Computed values

MgPt6Bi [P4/mmm] was studied in r²SCAN, where its average interband ε₂ between 800 and 2500 nm equals 36.
Within r²SCAN, Ca₅AgAu₄ [No. 123] is found to have an average interband ε₂ between 800 and 2500 nm of 2.9.
Ca₂NiPdSn₄ [No. 38] was studied in r²SCAN, where its average interband ε₂ between 800 and 2500 nm equals 22.
LaRhIr2Ga4 [R-3m] was studied in r²SCAN, where its average interband ε₂ between 800 and 2500 nm equals 30.
Sr₃Cd₈Ge₄ [No. 139] was studied in r²SCAN, where its average interband ε₂ between 800 and 2500 nm equals 19.
BaNi₂As₄ [No. 70] was studied in r²SCAN, where its average interband ε₂ between 800 and 2500 nm equals 27.
La₃CuGa₃Ge₂ [No. 189] was studied in r²SCAN, where its average interband ε₂ between 800 and 2500 nm equals 35.
Within r²SCAN, TiRuPtCu [No. 47] is found to have an average interband ε₂ between 800 and 2500 nm of 34.